DFT results

MgNi5Sn (P4/mmm) / HSE / V/N 13.3 Å^3/atom
orthorhombic Tl(H₂)(SH) (Pmc2₁, No. 26) / r²SCAN shifted to the HSE06 gap + spin-orbit coupling / computed excess of the optical onset over the energy gap 0.46 eV / lowest photon energy with direct absorption coefficient α_dir ≥ 10 μm⁻¹ 3.24 eV / direct absorption coefficient at 589 nm 0.00 per μm / theoretical maximum power conversion efficiency of a 0.5 μm thick solar cell from direct absorption 7.0 %
RbCl, Schottky pair, rock-salt / RPA+ on r²SCAN's orbitals / formation energy for non-interacting defects with full formal charges 2.37 eV
rhombohedral AgCoS₂ (R3̄m, No. 166) / r²SCAN + spin-orbit coupling (remark: The undoped crystal's own electrons and holes change the coefficient by 10 μV/K or more up to 10¹⁹ per cm³ at 600 K and up to 10²⁰ at 900 K, and the second set's often at heavier doping and lower temperature too. Those values, of which some even have their sign reversed, hang on the gap, and on giving electrons and holes the same relaxation time. r2SCAN usually makes a gap too narrow. HSE06 gives these bands a gap of 1.23 eV) / σ_a/τ (undoped, 300 K) 6e-05 ×10¹⁸ per Ω m s / σ_a/τ (undoped, 600 K) 0.051 ×10¹⁸ per Ω m s / σ_a/τ (undoped, 900 K) 0.64 ×10¹⁸ per Ω m s / c-axis electrical conductivity per relaxation time σ/τ of the undoped material at 300 K 8.4e-05 ×10¹⁸ per Ω m s / c-axis electrical conductivity per relaxation time σ/τ of the undoped material at 600 K 0.066 ×10¹⁸ per Ω m s / c-axis electrical conductivity per relaxation time σ/τ of the undoped material at 900 K 0.77 ×10¹⁸ per Ω m s
tetragonal Ba₂Tb₂Cu₂Ti₂O₁₁ (P4/mmm, No. 123) / r²SCAN+U (remark: 4f levels left out) / energy above the ground-state hull 37 meV/atom / density ρ 6.97 g/cm3 / total magnetic moment without the 4f contribution 0.00 μB per formula unit
cubic ScPdPtGa (F4̄3m, No. 216), neutral scandium vacancy defect (VSc), Sc-rich / r²SCAN / E_f 0.71 eV
monoclinic Sr₂Ca₂Cd₂P₂BiSb (Cm, No. 8) / optB88-vdW / harmonic average of the effective mass of holes over crystal directions 0.244 m₀
orthorhombic CuMnHfSe₄ (Imma, No. 74) / r²SCAN / number of 3d electrons per copper atom in filled states 9.7 / mean energy of the filled copper 3d states measured from the Fermi level -2.11 eV / number of 3d electrons per manganese atom in filled states 5.3 / mean energy of the filled manganese 3d states measured from the Fermi level -3.42 eV / number of 5d electrons per hafnium atom in filled states 2.6 / number of 4p electrons per selenium atom in filled states 4.7
monoclinic disilver carbonate, hydrogen in an interstitial position (Hᵢ) / r²SCAN with HSE06 band edges (remark: further charges may be stable) / ε(+/−) − E_v 1.55 eV / E_c − ε(+/−) 0.33 eV
Au4InSnSb2 (I4/mmm) / r²SCAN / bandwidth of hyperbolic dispersion 0.00 eV / avg. Im ε_inter for λ from 800 to 2500 nm 33
monoclinic NaMgAlIrO₆ (C2, No. 5) / r²SCAN+rVV10 / energy relative to competing phases 115 meV/atom
cubic MgCd₃S₄ (P4̄3m, No. 215), hydrogen in an interstitial position (Hᵢ), at the chemical potential limit most favorable to the defect / r²SCAN+rVV10 with HSE06 band edges / midgap formation energy 1.39 eV